RbScS2 (space group #166) was studied in r²SCAN, where its m*_DOS (electrons) equals 1.8 m₀, its CB effective density of states at 300 K equals 6.1e+19 cm⁻³, its energy of the next conduction band above the lowest one equals 1.51 eV, its effective mass (holes) equals 0.77 m₀, its density-of-states mass m_d* for holes equals 1.7 m₀ and its effective density of states for holes at T = 300 K equals 5.5e+19 cm⁻³.

Y3GaO (space group #63) was studied in r²SCAN, where its incompressibility equals 86 GPa.

Within r2SCAN with HSE06 band edges, C on O's site in Na2Ta4O11 (space group R-3c) (site 18e at 0.75 0 0.25) is found to have a number of unpaired spins in charge state +4 of 0.00, a number of unpaired spins in charge state +2 of 0.00, a number of unpaired spins in charge state +1 of 1, a number of unpaired spins in charge state 0 of 0.00 and a number of unpaired spins in charge state -2 of 0.00.

The Se_O defect (site 1 of 2) in Nb4O5 (space group #137) (1 in 20) was studied in r²SCAN, where its substitution energy equals 5.69 eV.